Calculated properties

InSbSe in Pm
functional: r²SCAN+rVV10
volume of the conventional unit cell: 200.3 Å³
number of formula units Z: 2

Ag2CuPO4 in P1
functional: r2SCAN
volume of the conventional unit cell: 101.7 Å³
number of formula units Z: 1

TiVMoSe4 in Cm
functional: r2SCAN
volume of the conventional unit cell: 267.1 Å³
number of atoms in the cell: 14

Y2UO6 in Immm
functional: r2SCAN
volume of the conventional unit cell (18 atoms): 224.6 Å³

monoclinic zirconia in P2_1/c
functional: r2SCAN
volume of the conventional unit cell: 141.7 Å³
number of formula units Z: 4

CsBi2CuS4 in P-3m1
functional: r²SCAN+rVV10
volume of the conventional unit cell (Z = 1): 227.4 Å³
volume per atom: 28.43 Å³

TaPd6Ga in P4/mmm
functional: r2SCAN
volume of the conventional unit cell (8 atoms): 119.4 Å³

Cs4Ru(CN)6 in C2/m
functional: r²SCAN+rVV10
volume of the conventional unit cell: 831.3 Å³
number of formula units Z: 2

Y4SbAsTe2 in P2/m
functional: r²SCAN+rVV10
volume of the conventional unit cell (Z = 1): 224.1 Å³

LiNiSb in F-43m
functional: HSEsol
volume of the conventional unit cell (12 atoms): 193.7 Å³

Be2PN3 in Cmc2_1
functional: AM05
volume of the conventional unit cell: 187.3 Å³
number of atoms in the cell: 24

Co2Au3In3 in P3m1
functional: LDA
volume of the conventional unit cell: 151.5 Å³
number of formula units Z: 1